Calculated properties

Formula & Space group & Case & Method & Result \\
\hline
SrAl2Si2O8 & P-3c1 & electrons & HSE06+SOC & S at carrier concentration 1e+18 cm⁻³ and T = 900 K -543 μV/K; S at carrier concentration 1e+19 cm⁻³ and T = 900 K -346 μV/K \\
triclinic Tl2GeS3 & P-1 & negative charge carriers (e⁻) & HSE06+SOC & S at carrier concentration 1e+18 cm⁻³ and T = 900 K -694 μV/K; S at carrier concentration 1e+19 cm⁻³ and T = 900 K -496 μV/K; S at carrier concentration 1e+20 cm⁻³ and T = 900 K -302 μV/K; S at carrier concentration 1e+21 cm⁻³ and T = 900 K -123 μV/K \\